First-principles data

When SrZnAl in Pnma, No. 62 is calculated with r2SCAN, the interband contribution to ε_2 at 0.5 eV is 34, the interband contribution to ε_2 at 0.75 eV is 29, the interband contribution to ε_2 at 1 eV is 26, the interband contribution to ε_2 at 1.25 eV is 21, the interband contribution to ε_2 at 1.5 eV is 22 and the interband contribution to ε_2 at 2 eV is 28.
When silver (111) on zirconia (−111) (baddeleyite type) is calculated with r2SCAN+rVV10, the equilibrium interfacial distance d_0 is 2.07 Å.
When SrPtN in P4/mmm is calculated with r2SCAN, the Drude plasma frequency is 5.38 eV, the RMS Fermi velocity is 8.34 ×10⁵ m/s, the interconnect figure of merit ρλ is 14.2 ×10⁻¹⁶ Ω m², the ω_p,min is 1.85 eV, the maximum plasma energy ħω_p is 8.95 eV and the best-axis ρλ is 5.18 ×10⁻¹⁶ Ω m².
When VSe2 in P63/mmc, No. 194 (fixed VS2 cell) is calculated with HSE06+D3(BJ), the lowest Γ-point phonon frequency excluding acoustic modes (imaginary reported as negative) is 53.08 cm⁻¹.
When a (101)-oriented CsPrTeBr2 surface in Pnma, No. 62 (against: GaAs) is calculated with HSE06, as a correction to r2SCAN+rVV10 (remark: 4f levels left out), the surface IP (HSE06) is 5.58 eV and the E_vac − E_C (HSE06) is 2.88 eV.
We ran r2SCAN on La3Ga3Al2SnO14 in P321, No. 150 and found that its V_zz(La) is -7.04 ×10²¹ V/m², its EFG asymmetry (La) is 0.62, its magnitude of C_Q(La) is 35.1 MHz, its highest La NQR frequency is 7.22 MHz, its V_zz(Ga) is -6.24 ×10²¹ V/m² and its EFG asymmetry (Ga) is 0.06.
When a (11-20)-oriented Na3Ca3InP4 surface in P63mc, No. 186 (terminated by Na (out of NaCa) over P, Ca (out of NaCa) and NaCaInP2) is calculated with r2SCAN, the out-of-plane displacement of outer sodium atoms (positive away from the slab centre) is -0.17 Å.
When amorphous Fe57B20Hf13W10 is calculated with r2SCAN (remark: a learned potential made the glass; this method failed its lab check), the lattice thermal conductivity at 300 K is 0.52 W m⁻¹ K⁻¹.
We ran r2SCAN+rVV10 on a cubic magnesium stannide (111)/orthorhombic tin tungstate (010) junction and found that its work of separation is 1.36 J m-2, its shortest distance across the interface is 1.93 Å and its potential step due to the interface dipole is -0.44 eV.
We ran r2SCAN+rVV10 on LuYTa2O8 in P2, No. 3 and found that its theoretical E_gap is 4.6 eV.
We ran r2SCAN on Ba2CaO3 in P-3m1 and found that its self-trapped hole level depth is 1.33 eV, its self-trapping energy of the hole polaron is 0.50 eV and its depth of the self-trapped hole level on O is 1.33 eV.
When Na2MnGaF8 in Cmmm, No. 65 is calculated with HSE06, the magnitude of the largest Mn magnetic moment within atomic spheres is 3.25 Bohr magnetons.
When LaTcO4Br in C2/m, No. 12 is calculated with r2SCAN, the Tc–O nearest-neighbor distance is 1.72 Å, the La–O nearest-neighbor distance is 2.44 Å and the La–Br nearest-neighbor distance is 3.02 Å.
We ran r2SCAN+rVV10 on ReO2Cl3 in Pnnm, No. 58 and found that its DOS effective mass m_d* of the conduction band is 20 m0, its effective density of states in the conduction band at 300 K is 2.2e+21 per cm³, its energy separation to the next conduction band is 0.00 eV, its hole effective mass is 13 m0, its density-of-states mass m_d* for holes is 14 m0 and its effective valence band density of states (300 K) is 1.3e+21 per cm³.
We ran r2SCAN on Zr6Bi2Sb in P-62m, No. 189 and found that its 4d-projected local density of states at the Fermi level per eV per zirconium atom is 1.17, its 6s-projected local density of states at the Fermi level per eV per bismuth atom is 0.012, its 6p-projected local density of states at the Fermi level per eV per bismuth atom is 0.11, its 5s-projected local density of states at the Fermi level per eV per antimony atom is 0.008 and its 5p-projected local density of states at the Fermi level per eV per antimony atom is 0.10.
We ran r2SCAN on Zr2CoCuSn2 in P3m1, No. 156 and found that its number of electrons in occupied 4d states per Zr atom is 3.2, its centroid of the occupied Zr 4d PDOS (E_F = 0) is -2.48 eV, its number of electrons in occupied 3d states per Co atom is 7.9, its centroid of the occupied Co 3d PDOS (E_F = 0) is -1.90 eV, its number of electrons in occupied 3d states per Cu atom is 9.7 and its centroid of the occupied Cu 3d PDOS (E_F = 0) is -3.95 eV.
When a vacant Zn site (VZn) in Mg2ZnSeS2 in Cmc21, No. 36 is calculated with r2SCAN with HSE06 band edges, the PL FWHM (300 K, electron capture, initial charge -1) is 0.37 eV.
We ran r2SCAN+rVV10 on CsPdTe in C2/m, No. 12 and found that its Drude plasma frequency is 2.82 eV, its RMS Fermi velocity is 5.81 ×10⁵ m/s, its interconnect figure of merit ρλ is 38.5 ×10⁻¹⁶ Ω m², its ω_p,min is 0.20 eV, its maximum plasma energy ħω_p is 4.42 eV and its best-axis ρλ is 16.4 ×10⁻¹⁶ Ω m².
When Ag3NbSe2S2 in Cmm2, No. 35 is calculated with r2SCAN+rVV10, the gravimetric heat capacity at constant volume (298 K) is 0.291 J g⁻¹ K⁻¹.
When a cubic tantalum (110)/orthorhombic La2TiO5 (100) junction is calculated with r2SCAN+rVV10, the shortest distance across the interface is 2.09 Å and the potential step due to the interface dipole is 2.50 eV.
When P-6m2 WC(11-20) on P42/mmc PtS(101) is calculated with r2SCAN+rVV10 (remark: this method failed a lab check: work of separation), the work of separation is 2.41 J m-2.
When AlSbI6 in C2/m, No. 12 is calculated with r2SCAN+rVV10, the formation energy relative to the convex hull is 5 meV atom⁻¹, the cohesive energy per atom is 2.45 eV atom⁻¹, the density is 4.48 g/cm³ and the spin-orbit-corrected formation energy per atom is -0.531 eV atom⁻¹. When AlSbI6 (monoclinic) is measured, the density is 4.39 g/cm³ (calculated from X-ray cell).
We ran r2SCAN on Tl2Ba2CuO6 in I4/mmm and found that its modulus of rigidity is 41.3 GPa, its E is 106 GPa, its Poisson's ratio ν is 0.29, its density is 7.95 g/cm³, its B is 82.7 GPa and its A_U is 0.04. When it is measured, the density is 8.06 g/cm³.
We ran HSE06 on NdCuTe2 in P21/c, No. 14 (remark: 4f levels left out) and found that its theoretical E_gap is 1.1 eV.